{"formula": "hexagonal TiZnSn", "sg": "P6₃/mmc", "xc": "HSE06 hybrid DFT", "volume of the conventional unit cell [Å³]": 108.2, "number of formula units Z": 2}
{"formula": "rhombohedral Mg₃S₂Se", "sg": "R3m", "xc": "r2SCAN+SOC", "volume of the conventional unit cell (hexagonal axes) [Å³]": 429.2, "number of formula units Z": 3}